Calculated properties

## CaMgZn2Se4 (Pm)
vdW-DF3-opt1 results
remark: doubtful: it includes the strain energy of another functional's geometry
energy relative to the Amm2 order: -20.00 meV/atom

## InGa2BP4 (Imm2)
PBEsol results
energy relative to the Amm2 order: -23.45 meV/atom